Simulation summary

Crystal  Space group  Case  Theory  DFT-RPBE adsorption energy E_ads of N [eV]
Zn2VO4(110) slab  #74  -  RPBE  2.55
Nd11Ni4In9(110) slab  #65  -  RPBE  -1.60
Sm3RhTe2  #12  -  RPBE  -0.99
Mn3FeAl4(104) slab  #123  slab: large  RPBE  -0.47